Calculated properties

Bi2K3ScSe6 (C2/m) by HSE06 => computed bandgap energy 2.28 eV
ordered Sr0.75Ca0.25MgO2 (Pm) by HSE06 => computed bandgap energy 4.70 eV
InScTe (P4/nmm) by HSE06 => computed bandgap energy 0.00 eV
Cd4STe3 (P-43m) by HSE06 => computed bandgap energy 1.41 eV
AmCa2O6Sb (Pc) by r2SCAN => computed bandgap energy 0.62 eV
half-Heusler GeIrNb by PBEsol => computed bandgap energy 0.60 eV
CaO8V3 (P2_1/m) by r²SCAN+U => computed bandgap energy 0.26 eV
SnSi4Ge3C2 (Imm2) by PBEsol => computed bandgap energy 0.00 eV
BaLi2S4Si (I-42m), using the Li2RaSiS4 cell parameters by r2SCAN => computed bandgap energy 3.16 eV
Ca4N4Ti (P-1) by r²SCANh => computed bandgap energy 2.53 eV
Pd2Tl3 (P-3m1), -0.8% biaxial strain in the (10-10) plane by HSE06 => computed bandgap energy 0.00 eV
N3NbTiV (Cm) by PBEsol => computed bandgap energy 0.00 eV